DFT results

rhombohedral RuLiSi2O6 (R3, #146) was studied in CHGNet 0.3.0 (machine-learned potential), where its conventional cell volume (hexagonal axes) equals 260.5 Å³ and its number of atoms in the cell equals 30.